Calculated properties

With HSEsol, we obtain for ordered GaP₀.₄Sb₀.₆ [I4̄m2, No. 119] a unit cell volume of 491.3 Å³ and a number of atoms in the cell of 20.

Calculations on Ta6Ir7Ge2As5 [P1] with DFT (r2SCAN) yield a conventional cell volume (20 atoms) of 372.6 Å³.

Calculations on AlC [R3̄m, No. 166] with r2SCAN+rVV10 yield a unit cell volume (hexagonal axes, Z = 6) of 128.8 Å³.

With DFT (r2SCAN), we obtain for BaPrNiO₄ [P4/nmm, No. 129] a cell volume V of 202.6 Å³, a number of atoms in the cell of 14 and a volume per atom of 14.47 Å³.

With DFT (r2SCAN), we obtain for Ba₄HfRu₃O₁₂ [R3̄m, No. 166] a volume of the unit cell (hexagonal axes, Z = 3) of 840.0 Å³ and a volume per atom of 14.00 Å³.

Calculations on GeC₃Si₁₂ [R3, No. 146] with PET-MAD-S 1.6 (machine-learned potential) yield a unit cell volume (hexagonal axes) of 704.8 Å³ and a number of formula units Z of 3.

With rev-vdW-DF2, we obtain for Fe₂BiNbO₆ [R3, No. 146] a unit cell volume (hexagonal axes, Z = 3) of 359.5 Å³.

With LDA+U, we obtain for nickel(IV) oxide (NiO₂) [Fd3̄m, No. 227] a unit cell volume of 438.8 Å³ and a number of formula units Z of 16.